DFT results

## orthorhombic AlInO4Zn [Cmcm, No. 63]
DFT (r2SCAN) results
strongest Raman line: 549 cm-1
strongest Raman line percent of area: 25
strongest Raman line efficiency: 6.2 ×10⁻⁹ per cm per sr
total Raman efficiency: 25 ×10⁻⁹ per cm per sr
mean electronic permittivity: 3.68

## monoclinic ordered Au2Sn0.5Si0.5S3 [Cm, No. 8]
SevenNet-0+D3(BJ) (machine-learned potential) results
formation energy: -0.29 eV per atom

## Si/Ge0.15625Si0.84375 heterojunction grown on Ge(001)
HSE06 + SOC results
electron barrier from the first layer into the second: 0.124 eV
hole barrier from the first layer into the second: -0.082 eV
calculated first layer's gap: 0.469 eV
calculated second layer's gap: 0.510 eV

## MnP-type nickel monosilicide [Pnma, No. 62], ε = +2% along [100], all other strain components zero
DFT (r2SCAN) results
mean distance to the nearest neighbour: 2.278 Å
shortest distance from Ni to its first shell of neighbours: 2.278 Å
longest distance from Ni to its first shell of neighbours: 2.707 Å

## cubic AlF6Sc [Fm-3m, No. 225], n-type carriers
r2SCAN + SOC results
remark: The electrons are so heavy that they may hop rather than move in bands, which the calculation assumes
Seebeck coefficient at 300 K (doping 1e+18 per cm³): -874 μV/K
Seebeck coefficient at 300 K (doping 1e+19 per cm³): -676 μV/K
Seebeck coefficient at 300 K (doping 1e+20 per cm³): -478 μV/K
Seebeck coefficient at 300 K (doping 1e+21 per cm³): -279 μV/K

## 4H-carborundum [P6_3mc, No. 186], oxygen–oxygen complex (O_i–O_i)
hybrid DFT (HSE06) results
remark: shallow levels aren't counted
lowest stable charge: -2 e

## ScIn2AlN4 [Cmmm], at 3 GPa
DFT (r2SCAN) results
lowest optical phonon at the zone centre (negative if imaginary): 104.1 cm⁻¹

## Ni2PtCu [Cmmm]
DFT (r2SCAN) results
nearest neighbours (Ni–Ni): 2.57 Å
nearest neighbours (Pt–Cu): 2.57 Å

## rhombohedral IrNa3O8Tl3 [R-3m, No. 166]
DFT (r2SCAN) results
magnetic moment: 0.07 μB per atom

## rhombohedral Al2MnO6Pb [R3, No. 146]
DFT (r2SCAN) results
remark: not the ground state
bulk modulus: 180 GPa

## KHgSb [P63/mmc]
DFT-PBEsol results
elastic constant C44: 9.14 GPa
Poisson's ratio (Hill average): 0.255
longitudinal speed of sound in a polycrystal: 2.697 km/s
transverse speed of sound in a polycrystal: 1.547 km/s
elastic Debye temperature: 158.1 K

## tetragonal Co9GdSi4 [I4/mcm, No. 140]
DFT (r2SCAN) results
elastic constant (C11): 292 GPa
elastic constant (C12): 209 GPa
elastic constant (C13): 116 GPa
elastic constant (C33): 329 GPa
elastic constant (C44): 77.9 GPa
elastic constant (C66): 85.3 GPa

## trigonal Ba3O9Pu2Sc [P-3m1, No. 164]
DFT (r2SCAN) results
formation energy: -3.34 eV per atom

## triclinic La4O12Zr3 [P1, No. 1], interstitial hydrogen, defect formation energy minimized over growth conditions
r2SCAN with HSE06 band edges results
formation energy with Fermi level in mid gap: 0.33 eV

## Sr2PtCoSi2 [P-4m2], -1.6% biaxial strain in the (001) plane
DFT (r2SCAN) results
lattice constant a: 3.886 Å
lattice constant c: 9.382 Å
density: 5.689 g/cm³
mean distance to the nearest neighbour: 2.617 Å
shortest distance from Sr to its first shell of neighbours: 3.155 Å
longest distance from Sr to its first shell of neighbours: 3.465 Å

## tetragonal AgCa2Rh4Sb3 [P-4m2, No. 115]
DFT (r2SCAN) results
interband ε2 (3 eV): 9.1
interband ε2 (5 eV): 5.7

## monoclinic ordered W0.5Mo0.5S0.5Te1.25Se0.25 [Cm, No. 8], +3% (001) biaxial strain
r2SCAN+D3(BJ) results
remark: doubtful
electron effective mass: 0.55 electron masses

## BaNiSi3 [I4mm]
DFT (r2SCAN) results
permittivity at 633 nm (ε1): 4.0
permittivity at 633 nm (ε2): 15

## orthorhombic H2Li2Te [Immm, No. 71]
r2SCAN shifted to the HSE06 gap results
onset of direct absorption at 1 per μm: 4.23 eV
calculated onset above band gap: 0.47 eV
onset of direct absorption at 10 per μm: 4.35 eV
direct absorption at 589 nm: 0.00 per μm
efficiency of an ideal solar cell 0.5 μm thick by direct absorption: 0.0 %

## orthorhombic O3PtSr [Imma, No. 74], +2% (100) biaxial strain
hybrid DFT (HSE06) results
calculated smallest direct gap: 1.470 eV
energy relative to the unstrained cell: 10.39 meV/atom
mean in-plane stress, positive in tension: 6.584 GPa

## SmNi2As2 [P4/nmm]
DFT (r2SCAN) results
band centre from the Fermi level (filled shells, As 4p): -4.45 eV

## tetragonal As2SiSr [I-42d, No. 122]
DFT-PBEsol results
formation energy: -0.61 eV per atom

## Ag2Mo2O7 [P-1], electrons
r2SCAN + SOC results
Seebeck coefficient at 300 K (doping 1e+18 per cm³): -664 μV/K
Seebeck coefficient at 300 K (doping 1e+19 per cm³): -466 μV/K
Seebeck coefficient at 300 K (doping 1e+20 per cm³): -270 μV/K
Seebeck coefficient at 300 K (doping 1e+21 per cm³): -99 μV/K

## AcZnPa2N5 [I4/mcm]
DFT (r2SCAN) results
energy above hull: 0.0 meV/atom
cohesive energy: 6.12 eV/atom
density: 10.78 g/cm³
formation energy with spin-orbit coupling: -1.500 eV/atom